Computed values

Na2PbSe2O8 in R-3m by HSE06+BSE -> binding energy of the lowest Q = 0 exciton 1.466 eV, lowest bright exciton energy 4.097 eV, refractive index at λ = 589 nm from the Bethe–Salpeter equation 1.969
Mo(110)/polar orthorhombic hafnia-structured ZrO2(100) by r²SCAN+rVV10 (remark: this method failed a lab check: a work of adhesion's change between two substrates) -> ideal work of separation (W_sep) 2.21 J/m², Wad (capped at 2γ_metal) 2.21 J/m², angle of contact 110 °